Computed values

Compound, Symmetry, Theory, Modulus of rigidity (G) [GPa], Young's modulus [GPa], Lateral contraction ratio ν, Mass density [g/cm^3], Bulk modulus [GPa], Universal anisotropy index A^U
BaCa3Pd, Pm-3m, r2SCAN, 11.6, 30.1, 0.29, 3.09, 24.1, 0.00